| Crystal | Space group | Theory | Result |
|---|---|---|---|
| tetragonal Pt2Si | - | DFT (PBEsol) | conventional cell volume (Z = 2) 91.74 Å³ |
| Rb4Ge(P2S6)2 | C2/c, no. 15 | revPBE+D3 | unit cell volume (Z = 4) 2223 Å³ |